First-principles data

| Compound | Space group | Case | Method | Remark | Result |
|---|---|---|---|---|---|
| LuCrB$_{4}$ | Pbam, #55 | - | r2SCAN+rVV10 | - | total magnetic moment per atom 0.00 Bohr magnetons per atom |
| Cs$_{4}$Au$_{3}$Tl | Pmm2, #25 | - | r2SCAN meta-GGA | - | imaginary dielectric function ε$_{2}$ (interband only) at 3 eV 4.2; imaginary dielectric function ε$_{2}$ (interband only) at 5 eV 3.4 |
| Sr$_{3}$AgSi$_{2}$ | Pnma, #62 | - | r2SCAN meta-GGA | - | heat of formation -0.38 eV/atom |
| eta-AuSn$_{4}$ | Ccce, #68 | under uniaxial strain of -0.8% in the [100] direction | PET-OMAD-S (machine-learned potential) | - | lowest optical phonon frequency at Γ (imaginary shown as negative) 34.42 cm⁻¹ |
| CsLi$_{2}$Sb | Amm2, #38 | - | DFT (PBEsol) | doubtful | mean electronic dielectric constant ε$_{∞}$ 6.532; static refractive index n(0) averaged over directions 2.556 |
| ruthenium diphosphide (010) [Pnnm] on top of ScAl$_{3}$C$_{3}$(0001) [P6$_{3}$/mmc] | - | - | r2SCAN+rVV10 | - | work of separation per unit area 1.40 J/m2; shortest nearest-neighbor distance across the interface 2.66 Å |
| LiCo(PO$_{4}$)F | P$\bar{1}$, #2 | - | r2SCAN+U | - | separation of the two highest valence bands in the VBM spin channel 0.02 eV |
| TaTiSi2C4 | P3m1 | - | r2SCAN meta-GGA | doubtful | resistivity ρ at 300 K 179.5 micro-ohm cm |